Simulation summary

## RuAsP [No. 14]
r²SCAN results
magnetic moment: 0.00 μB per formula unit

## PbSiC2 [No. 156]
GGA-PBEsol results
magnetic moment: 0.00 μB per formula unit

## Sr2AuP [No. 11]
r²SCAN results
magnetic moment: 0.00 μB per formula unit

## tetragonal BaCN2
r²SCAN results
magnetic moment: 0.00 μB per formula unit